Compound  Space group  Functional  Remark  Result
orthorhombic Re6Fe6Al3Ga  Fmm2  r2SCAN  -  unit cell volume 862.3 Å³; number of atoms in the cell 64; volume per atom 13.47 Å³
tetragonal SnMoO4  I41md  r2SCAN  not the ground state  unit cell volume 282.6 Å³; number of formula units Z 4
LaSiAl3  I4mm  r2SCAN  -  unit cell volume 201.7 Å³; number of formula units Z 2
trigonal Ga2AlBSb4  P3m1  PBEsol  -  unit cell volume 207.1 Å³; number of formula units Z 1
tetragonal ThCuP2  P4/nmm  r2SCAN  -  unit cell volume 147.2 Å³; number of atoms in the cell 8
tetragonal Pt12Si3Ge  P-42m  r2SCAN  -  unit cell volume 238.0 Å³; number of formula units Z 1; volume per atom 14.87 Å³
Zn2SeTe  P-4m2  PBEsol+D3(BJ)  -  unit cell volume (4 atoms) 96.67 Å³
Sn2Ge3SeTe4  Imm2  PBEsol  -  unit cell volume 543.0 Å³; number of atoms in the cell 20
orthorhombic Cs4GaVP4  I222  SevenNet-0 (machine-learned potential)  -  unit cell volume (Z = 2) 694.8 Å³
tetragonal Mg6GaSn  P4/mmm  rMS-RPBEl  -  unit cell volume (Z = 1) 176.1 Å³
rhombohedral Au6CdZrSe6  R3  PBEsol  -  unit cell volume (hexagonal axes) 1015 Å³; number of atoms in the cell 42; volume per atom 24.16 Å³
RuGe  Pm-3m  LDA  -  unit cell volume (2 atoms) 26.47 Å³
hexagonal Mg6InSn  P-6m2  MACE-MPA-0 (machine-learned potential)  -  unit cell volume 182.0 Å³; number of formula units Z 1
tetragonal HfPt5Ge  P4/mmm  r2SCAN  -  unit cell volume (7 atoms) 113.9 Å³
trigonal BaCa2CuSi2O8  P-3m1  MACE-MPA-0 (machine-learned potential)  -  unit cell volume (Z = 1) 180.4 Å³
hexagonal Co4RhNi  P-6m2  LDA  -  unit cell volume (6 atoms) 64.41 Å³